r2SCAN+U gives LiNd5Cu2Ta(SO4)6(TeO3)6 (P1) a cell volume V (Z = 1) of 878.8 Å³ and a volume per atom of 13.95 Å³. PBEsol gives NbZn₂ (I4/mmm, #139) a unit cell volume of 89.22 Å³ and a number of atoms in the cell of 6. PET-MAD-S 1.6 (machine-learned potential) predicts that rocksalt LiH has a cell volume (Z = 4) of 64.08 Å³. HSEsol gives TlAg₄Zn₈Al₃Te₁₆ (P-4m2, #115) a cell volume (32 atoms) of 937.6 Å³ and a volume per atom of 29.30 Å³. r2SCAN predicts that La2CoNiC (P4/mmm) has a cell volume of 99.02 Å³ and a number of formula units Z of 1. PBEsol gives Ru₅Ge (P2/m, #10) a unit-cell volume of 81.57 Å³ and a number of atoms in the cell of 6. PET-OMAD-S (machine-learned potential) gives body-centered cubic Sr a cell volume V of 102.1 Å³ and a number of atoms in the cell of 2. MEAM (force field) predicts that FePd (P6₃/mmc, #194) has a cell volume V (4 atoms) of 54.57 Å³. PET-OMat-S (machine-learned potential) predicts that MgZrIrNi (F-43m) has a unit cell volume of 256.5 Å³ and a number of atoms in the cell of 16. PBE gives Ca₂N (R-3m, #166) a volume of the conventional unit cell (hexagonal axes) of 217.2 Å³, a number of formula units Z of 3 and a volume per atom of 24.13 Å³. r2SCAN predicts that PdCuIn₂ (P4/mmm, #123) has a unit cell volume of 68.34 Å³ and a number of formula units Z of 1. r2SCAN+U gives CrTcF6 (R-3) a conventional cell volume (hexagonal axes, Z = 3) of 296.9 Å³ and a volume per atom of 12.37 Å³. HSE06 predicts that Ag₄Ge₂S₄TeSe (Cm, #8) has a volume of the unit cell of 591.4 Å³ and a number of atoms in the cell of 24. PBE gives Cs2CdSn3Se8 (P212121) a unit cell volume (Z = 4) of 2117 Å³. OFR2 predicts that K₂PdS₂ (Immm, #71) has a unit cell volume of 235.1 Å³ and a number of atoms in the cell of 10. r2SCAN+D4 predicts that AlSb (P4₂/mnm, #136) has a unit cell volume (Z = 4) of 245.9 Å³ and a volume per atom of 30.74 Å³.